crystal; symmetry; case; theory; G_VRH [GPa]; Hill-averaged Young's modulus [GPa]; second-order elastic constant C11 [GPa]; second-order elastic constant C12 [GPa]; second-order elastic constant C13 [GPa]
ZnZrO3; R3c; on the lattice of ZnTiO3; GGA-PBEsol; 54.98; 154.5; 400.4; 298.8; 229.4